Calculated properties

crystal  space group  system  theory  result
Mn2Fe2Pd3  Imm2  +6.75% shear strain between [100] and [010]  DFT-HSE06  D(E) averaged from about 0.2 eV below to about 0.2 eV above EF 0.296 states/eV per atom; spin polarization near the Fermi level -30.59 %; highest spin moment of any atom 3.869 μB
WSb4  C2/c  -  HSE12s  D(E) averaged from about 0.2 eV below to about 0.2 eV above EF 0.157 states/eV per atom